DFT results

Crystal	Symmetry	Theory	Result
orthorhombic Sn8CuAu	C222, no. 21	PBE	unit cell volume (20 atoms) 509.8 Å³; volume per atom 25.49 Å³
rhombohedral octalithium plumbate (Li8PbO6)	R-3, no. 148	HSE06	unit cell volume (hexagonal axes) 409.1 Å³; number of atoms in the cell 45
tetragonal Bi3In3Pd	I4mm, no. 107	PBEsol	unit cell volume (Z = 2) 357.6 Å³
Ca4SiGeO8	Cmmm	mBEEF	unit cell volume 316.0 Å³; number of formula units Z 2